Computed values

* Hf4Pd (I4/mmm): PET-MAD-S 1.6 (machine-learned potential) bulk modulus 95 GPa
* Nb4C3N (Fmm2): PBEsol bulk modulus 298 GPa
* Sr3Sc(BO3)3 (R-3): r2SCAN bulk modulus 88 GPa
* YPdMgGe2 (I-4m2): MACE-MPA-0 (machine-learned potential) bulk modulus 89 GPa